Calculated properties

crystal  space group  case  theory  remark  average electron effective mass [m_0]
Na3Dy2SbTe6  C2/m, no. 12  -  r2SCAN+rVV10  -  1.00
tetragonal urea (CH4N2O)  -  under 1 GPa  r2SCAN+D3(BJ)  -  0.76
SmCrO3  Pnma, no. 62  -  r2SCAN+U  -  1.20
Cd4TaNbN6  C2  -  GGA-PBEsol  -  0.44
Ba3AlS4Br  Pnma, no. 62  -  r2SCAN+rVV10  -  0.79
vacancy-ordered double perovskite Rb2TiCl6  -  -  r2SCAN+rVV10  -  3.50
BaSr3Ca2Mo2O12  R3m, no. 160  -  r²SCAN  -  1.00
Na2InAsI6  R3, no. 146  -  GGA-PBEsol  doubtful  0.34
Sn3SiO8  Immm, no. 71  -  GGA-PBEsol  -  0.22
C9H8BrIOSe  P21, no. 4  -  r2SCAN+rVV10  -  4.20
CaPd(CO3)2  R-3, no. 148  -  r²SCAN  -  18.00
Y6CoBr10  P-1  -  r2SCAN+rVV10  -  31.00